| formula | symmetry | functional | result |
|---|---|---|---|
| EuSb₂O₄Cl | P4/mmm | r2SCAN+rVV10 | volume of the conventional unit cell (8 atoms) 125.6 Å³; volume per atom 15.70 Å³ |
| TaRuIrCo | Pmmm | LDA | volume of the conventional unit cell (4 atoms) 53.52 Å³ |